Simulation summary

niobium diphosphide [C2/m] (+1% biaxial strain in the (001) plane) was studied in PET-MAD-S 1.6+D3(BJ) (machine-learned potential), where its energy relative to the unstrained cell equals 2.486 meV/atom and its mean in-plane stress, positive in tension equals 2.512 GPa.
UCo3 [R-3m] (+3% biaxial strain in the (0001) plane) was studied in CHGNet 0.3.0 (machine-learned potential), where its energy relative to the unstrained cell equals 14.18 meV/atom and its mean in-plane stress, positive in tension equals 5.205 GPa.
rhombohedral perovskite potassium niobium oxide (+4.5% shear strain between [11-20] and [1-100]) was studied in optB86b-vdW, where its energy relative to the unstrained cell equals 5.939 meV/atom and its shear stress equals 3.227 GPa.
Cd3Zn2Te5 [R3m] (+3% uniaxial strain along [11-20], other dimensions held) was studied in PET-OMat-S (machine-learned potential), where its energy relative to the unstrained cell equals 5.405 meV/atom and its uniaxial stress, positive in tension equals 1.675 GPa.
Within HSE06, indium(III) antimonide-I (+2% uniaxial strain along [110]) is found to have an energy relative to the unstrained cell of 3.690 meV/atom.
Within SevenNet-0 (machine-learned potential), Hf3CoNi2Si3 [P3m1] (+4.5% uniaxial strain along [0001], other dimensions held) is found to have an energy relative to the unstrained cell of 16.93 meV/atom and a uniaxial stress, positive in tension of 6.940 GPa.
Ga3AlN2P2 [Cm] (+1.5% uniaxial strain along [010]) was studied in PET-OMat-S+D3(BJ) (machine-learned potential), where its energy relative to the unstrained cell equals 2.068 meV/atom and its uniaxial stress, positive in tension equals 2.900 GPa.
Within r²SCAN+D3(BJ), PdHF6 [C2/m] (+0.75% biaxial strain in the (001) plane) is found to have an energy relative to the unstrained cell of -0.332 meV/atom and a mean in-plane stress, positive in tension of 0.308 GPa.
Within r²SCAN, Pb4SnSe3Te2 [R3m] (+1.5% biaxial strain in the (11-20) plane) (remark: doubtful: the cells may differ in a second way, such as a distortion that only some of them made, so their differences needn't come from the stated change) is found to have an energy relative to the unstrained cell of 0.445 meV/atom and a mean in-plane stress, positive in tension of 0.672 GPa.
Within rMS-RPBEl, NbGaF6 [P312] (+1.6% biaxial strain in the (0001) plane, other dimensions held) is found to have an energy relative to the unstrained cell of -0.560 meV/atom and a mean in-plane stress, positive in tension of 0.184 GPa.
Within PBEsol, powellite (calcium molybdate) (-0.5% biaxial strain in the (110) plane) is found to have an energy relative to the unstrained cell of 0.264 meV/atom and a mean in-plane stress, positive in tension of -0.660 GPa.
SrAg2AuGa4 [I4/mmm] (+2.4% uniaxial strain along [001]) was studied in PET-OMat-S (machine-learned potential) (remark: doubtful: it relaxed to a cell whose proportions differ from the given one's by over 8%), where its energy relative to the unstrained cell equals 1.370 meV/atom and its uniaxial stress, positive in tension equals 0.720 GPa.
Within PET-OMAD-S (machine-learned potential), Nb2V3Al [R-3m] (+2.4% biaxial strain in the (11-20) plane) is found to have an energy relative to the unstrained cell of 10.68 meV/atom and a mean in-plane stress, positive in tension of 4.761 GPa.
Within SevenNet-0 (machine-learned potential), Zr2OsCo [R-3m] (+3% biaxial strain in the (110) plane) (remark: not the ground state) is found to have an energy relative to the unstrained cell of 13.41 meV/atom and a mean in-plane stress, positive in tension of 4.222 GPa.
LaTiTaO6 [P-31c] (+1% biaxial strain in the (0001) plane, other dimensions held) was studied in r²SCAN, where its energy relative to the unstrained cell equals 3.544 meV/atom and its mean in-plane stress, positive in tension equals 4.107 GPa.
In2Ga4PAs5 [Pmm2] (-1.2% uniaxial strain along [001]) was studied in PBEsol, where its energy relative to the unstrained cell equals 0.733 meV/atom and its uniaxial stress, positive in tension equals -0.808 GPa.